Within r2SCAN+rVV10, RbMnPuSe3 in No. 11 is found to have a closest Mn–Se contact distance of 2.47 Å, a closest Pu–Se contact distance of 2.88 Å and a closest Rb–Se contact distance of 3.44 Å. Within r²SCAN, Ca3Rh in No. 62 is found to have a modulus of rigidity (G) of 16.9 GPa, a Young's modulus (Y) of 43.2 GPa, a Poisson's ratio of 0.28, a crystallographic density Dx of 3.13 g/cm^3, a bulk modulus B of 31.1 GPa and a universal anisotropy of 0.44. Within r²SCAN, CaPdAu3 in No. 63 is found to have a perceptual lightness L* of 79, a CIELAB a* of 1, a CIELAB yellow-blue coordinate b* of 4 and a chroma (C*ab) of 4. amorphous Sb5Se48Te47 was studied in r2SCAN+rVV10 (remark: a learned potential made the glass), where its mass density ρm equals 5.20 g/cm^3. SrGaF5 in No. 19 was studied in r²SCAN, where its electron effective mass mn* (density of states) equals 0.57 m₀, its CB effective density of states at 300 K equals 1.1e+19 per cm³, its energy offset of the second conduction band from the first equals 0.54 eV, its hole effective mass mp* equals 8.0 m₀, its hole density-of-states effective mass equals 9.7 m₀ and its effective density of states in the valence band at 300 K equals 7.5e+20 per cm³. Nb4Fe7Si in No. 164 was studied in r2SCAN+rVV10, where its site magnetic moment (max.) equals 2.52 μB, its Js equals 0.00 T, its abs((N_↑ − N_↓)/(N_↑ + N_↓)) at EF equals 0.00 % and its magnetic energy difference ΔE = E_other − EFM (lowest-energy other order) equals -14 meV per magnetic atom. Within r²SCAN, ZrTa11Si24 in C2 is found to have a net magnetization of 0.0 Bohr magnetons per atom. Within r²SCAN, ScZr3 in No. 25 is found to have a modulus of rigidity (G) of 46.6 GPa, a Young's modulus (Y) of 118 GPa, a Poisson's ratio of 0.27, a crystallographic density Dx of 5.60 g/cm^3, a bulk modulus B of 84.6 GPa and a universal anisotropy of 0.06. Within r²SCAN, SrMgCr2O8 in No. 164 is found to have an energy offset between the first and second valence bands of 0.16 eV. NaPbIrH6 in No. 156 was studied in r²SCAN, where its minimum optical phonon frequency ω_min at the Γ point (imaginary modes negative) equals 57.22 cm^-1, its average electronic part of the relative permittivity equals 5.380, its direction-averaged n(0) equals 2.319 and its Δn (ne − no) equals -0.328. Within r2SCAN+rVV10 shifted to the HSE06 gap, Rb2Ca2US6 in No. 12 is found to have a calculated absorption onset energy minus bandgap of 0.40 eV, a photon energy hν at the 10 per micron onset of direct absorption of 3.01 eV, an α at 589 nm (direct transitions only) of 0.00 per μm and a maximum theoretical PV efficiency for a 0.5-micrometer-thick absorber (direct absorption only) of 7.2 %. Within optB88-vdW, Ta2MoAsP2 in No. 38 (remark: doubtful: it includes the strain energy of another functional's geometry) is found to have a heat of formation of -0.7 eV/atom. Within r2SCAN with spin–orbit coupling, coloradoite (HgTe) (remark: The undoped crystal's own electrons and holes change the coefficient by 10 μV/K or more up to 10¹⁹ per cm³ at 300 K, up to 10¹⁹ at 600 K and up to 10²⁰ at 900 K, and the second set's often at heavier doping and lower temperature too. Those values, of which some even have their sign reversed, hang on the gap, and on giving electrons and holes the same relaxation time. r2SCAN can close a real gap. HSE06 gives these bands no gap) is found to have a 300 K conductivity-to-relaxation-time ratio (undoped) of 0.68 ×10¹⁸ per Ω m s, a 600 K conductivity-to-relaxation-time ratio (undoped) of 1.8 ×10¹⁸ per Ω m s and a 900 K conductivity-to-relaxation-time ratio (undoped) of 3.2 ×10¹⁸ per Ω m s. Within r2SCAN+rVV10, Ba4CaSe5 in No. 166 (at 600 K) is found to have a median mean free path of heat carriers of 11 nm, a median group speed of heat-conducting phonon modes of 1.7 km/s and a median relaxation time of heat-carrying phonons of 6.4 ps. Within PBEsol, Co2Ni4Cu in No. 166 is found to have a modulus of rigidity (G) of 107 GPa and a Young's modulus (Y) of 277 GPa. A sheet of NaH2I in P21/m (2 layers) was studied in r2SCAN+D3(BJ), where its energy of cleavage equals 0.1 J m⁻².